## NbTa2N3 (P-6, no. 174)
PBEsol results
unit cell volume (Z = 1): 67.50 Å³

## GaPt6Ta (P4/mmm, no. 123)
LDA results
unit cell volume (8 atoms): 118.2 Å³

## rock-salt BaTe (Fm-3m)
PET-OMAD-S (machine-learned potential) results
unit cell volume (Z = 4): 334.9 Å³
volume per atom: 41.87 Å³

## NbW2 (P-3m1)
PBEsol results
unit cell volume (3 atoms): 50.08 Å³

## AlIr2NbCa (F222, no. 22)
r2SCAN results
unit cell volume (20 atoms): 385.3 Å³
volume per atom: 19.26 Å³

## W3NbSSe7 (P3m1, no. 156)
GFN1-xTB (tight binding) results
unit cell volume: 219.5 Å³
number of atoms in the cell: 12
volume per atom: 18.29 Å³

## CrNd10Ge2Si3 (Fmm2, no. 42)
PBE results
unit cell volume: 1731 Å³
number of formula units Z: 4

## zinc-blende SiGe (F-43m)
r2SCAN results
unit cell volume: 170.5 Å³
number of formula units Z: 4

## LuTaO4 (P-4m2)
SevenNet-0 (machine-learned potential) results
unit cell volume: 66.93 Å³
number of formula units Z: 1

## C4H9Cl2F3O3PTeSb (P21/c)
r2SCAN+D3(BJ) results
unit cell volume: 1253 Å³
number of formula units Z: 4

## Ta3ZrC4 (R-3m, no. 166)
r2SCAN results
unit cell volume (hexagonal axes, Z = 3): 276.8 Å³
volume per atom: 11.53 Å³

## Ti6Ru5OsP6 (Amm2)
r2SCAN+rVV10 results
unit cell volume: 489.2 Å³
number of formula units Z: 2

## Bi2Sr4N (I4/mmm, no. 139)
r2SCAN+rVV10 results
unit cell volume: 446.6 Å³
number of formula units Z: 2
volume per atom: 31.90 Å³

## MoYN3 (Pmc21, no. 26)
r2SCAN+SOC results
unit cell volume (10 atoms): 130.2 Å³

## ScS2CN (P21/m, no. 11)
LDA results
unit cell volume: 205.7 Å³
number of formula units Z: 2

## Pb2Sn4SeTe5 (P3m1, no. 156)
B1WC results
unit cell volume: 371.4 Å³
number of formula units Z: 1

## Ga4PAs3 (I-42m, no. 121)
LDA results
unit cell volume (16 atoms): 342.4 Å³

## SnO (Fm-3m, no. 225)
PBEsol results
unit cell volume: 127.8 Å³
number of atoms in the cell: 8

## GaIn2P3 (P3m1, no. 156)
GFN1-xTB (tight binding) results
unit cell volume (Z = 1): 149.2 Å³

## InCrTeO6 (P42nm)
r2SCAN results
unit cell volume: 204.7 Å³
number of formula units Z: 2

## Ca2MnIr4Si3 (P-4m2)
r2SCAN results
unit cell volume (Z = 1): 169.3 Å³

## Au4SrBaO4 (I-4m2, no. 119)
SCAN+rVV10 results
unit cell volume (20 atoms): 360.9 Å³
volume per atom: 18.04 Å³

## Ti2VRe6Al3 (Immm)
r2SCAN results
unit cell volume (24 atoms): 345.6 Å³
volume per atom: 14.40 Å³

## GaNi4CuSe8 (F-43m, no. 216)
MACE-MPA-0 (machine-learned potential) results
unit cell volume: 1076 Å³
number of atoms in the cell: 56

## CdSnO2 (P4mm, no. 99)
PBE+D3(BJ) results
unit cell volume (4 atoms): 68.12 Å³

## Al5In2P5Sb2 (R3m, no. 160)
PET-OMat-S (machine-learned potential) results
unit cell volume (hexagonal axes, 42 atoms): 1046 Å³

## wulfenite (MoPbO4)
r2SCAN results
unit cell volume: 359.0 Å³
number of atoms in the cell: 24
volume per atom: 14.96 Å³

## Th3In2 (P4/mbm)
r2SCAN results
unit cell volume: 309.2 Å³
number of atoms in the cell: 10
volume per atom: 30.92 Å³

## Al3CrCd2O8 (R-3m, no. 166)
PBEsol results
unit cell volume (hexagonal axes): 450.1 Å³
number of formula units Z: 3
volume per atom: 10.72 Å³

## Zr2Si (I4/mcm, no. 140)
CHGNet 0.3.0 (machine-learned potential) results
unit cell volume (Z = 4): 235.6 Å³
volume per atom: 19.63 Å³

## Rh4VTi3 (I4/mmm, no. 139)
PET-OMat-S (machine-learned potential) results
unit cell volume (Z = 2): 235.2 Å³
volume per atom: 14.70 Å³

## SrCoO6Cl (P312)
PET-OMat-S (machine-learned potential) results
unit cell volume: 108.0 Å³
number of atoms in the cell: 9